First-principles data

Calculations on MnCu5 in Cmmm with r2SCAN yield a local magnetic moment on Mn of 3.88 Bohr magnetons.

With r2SCAN, we obtain for ZrNi6Al in P4/mmm a volume of 11.9 Å3/atom.

Calculations on La2YTe4 in Imma with r2SCAN+rVV10 yield a formation energy per atom of -1.76 eV per atom.

With r2SCAN, we obtain for YSc2Rh in Pnma an electric field gradient Vzz at Rh of 12.3 ×10²¹ V/m² and a Rh quadrupolar asymmetry parameter ηQ of 0.10.